NaSnSb (space group P6$_3$mc, #186) by PET-MAD-S 1.6 (machine-learned potential) -> unit-cell volume (6 atoms) 187.6 Å³